DFT results

According to r²SCAN, Sr4MgS5 (I4/mmm) has a volume of the unit cell (Z = 2) of 518.6 Å³. At the LDA level, Ba3ScTi2O9 (P-3m1) (remark: doubtful) shows a cell volume V (Z = 1) of 191.8 Å³.